Computed values

compound & space group & system & functional & remark & result \\
\hline
Sr$_{3}$Te$_{2}$S & I4/mmm & point defect F$_\text{S}$, in the growth that favours it most & r²SCAN+rVV10 with HSE06 band edges & further charges may be stable & formation energy at the VBM for charge state +1 -1.43 eV; formation energy at the VBM for charge state 0 0.78 eV \\
TaMnIrAl & F$\bar{4}$3m & +0.75% uniaxial strain along [111] & LDA & - & lowest zone-centre optic mode frequency (negative when imaginary) 170.6 cm-1 \\
MgHfPdIn & F$\bar{4}$3m & - & r²SCAN & - & Fermi-level DOS projected onto Hf 5d orbitals (per eV per Hf atom) 0.70; Fermi-level DOS projected onto Pd 4d orbitals (per eV per Pd atom) 0.23; Fermi-level DOS projected onto In 5s orbitals (per eV per In atom) 0.028; Fermi-level DOS projected onto In 5p orbitals (per eV per In atom) 0.30 \\
Cu2ZnGeTe3S & Cm & - & r²SCAN+rVV10 & - & elastic constant C$_{11}$ 103 GPa; elastic constant C$_{12}$ 30.0 GPa; elastic constant C$_{13}$ 51.8 GPa; elastic constant C$_{22}$ 110 GPa; elastic constant C$_{23}$ 51.0 GPa; elastic constant C$_{33}$ 86.4 GPa \\
Ga$_{2}$Nb$_{3}$S$_{6}$ & R32 & - & r²SCAN+rVV10 & metallic, and in good metals electrons carry most of the heat & bulk-to-shear modulus ratio 1.34; v$_{l}$ 4.13 km/s; transverse speed of sound 2.53 km/s; average sound velocity 2.79 km/s; Debye temperature T$_{D}$ 303 K; minimum lattice thermal conductivity 0.68 W/m-K \\
ScIr2B2 & I4/mmm & - & r²SCAN & - & ρλ figure of merit along the worst transport axis 15.0 ×10⁻¹⁶ Ω m² \\
amorphous Si2N2O & - & S on O's site, mean over sites & HSE & this method failed its lab check in oxides; a learned potential made the glass; often metastable & (2+/+) thermodynamic transition level above the valence band edge -0.32 eV; (2+/+) thermodynamic transition level below the conduction band edge 5.00 eV; (2+/0) thermodynamic transition level above the valence band edge 0.00 eV; (2+/0) thermodynamic transition level below the conduction band edge 4.69 eV \\
InBP2 & P3m1 & -1.5% biaxial strain in the (0001) plane & SCAN+rVV10 & - & calculated energy gap 0.00 eV \\
SnH$_{6}$C$_{2}$OSF$_{2}$ & P$\bar{1}$ & - & r²SCAN+rVV10 & - & F 2p electron count per atom (filled states) 5.6; mean energy of the filled fluorine 2p states measured from the valence band edge -3.80 eV \\
Cs$_{3}$NaTi$_{2}$Cl$_{9}$ & C2/m & - & r²SCAN+U+rVV10 & - & magnetization M 0.00 Bohr magnetons per atom \\
Ti$_{2}$V$_{5}$W$_{5}$ & P3m1 & neutral point defect Vac$_\text{Ti}$ (14-fold site), 36-atom cell, from the pure elements & HSE & doubtful: it includes the strain energy of another functional's geometry & ΔE$_{f}$ 3.37 eV \\
WO3 & Pm-3m & - & r²SCAN & - & V$_{zz}$(W) 0.00 ×10²¹ V/m²; V$_{zz}$(O) 3.33 ×10²¹ V/m²; electric field gradient asymmetry η at the oxygen nucleus 0.00; magnitude of the O quadrupole coupling constant 2.06 MHz; highest ν$_{NQR}$(O) 0.618 MHz \\